Calculated properties

## iron tetranitride (FeN4) in P-1
PBEsol+DMFT results
coefficient of the T-linear term in the electronic heat capacity: 5.530 mJ/(mol K²)

## Al$_{4}$Co$_{6}$NiCu in I4/mmm
PBEsol+DMFT results
coefficient of the T-linear term in the electronic heat capacity: 79.18 mJ/(mol K²)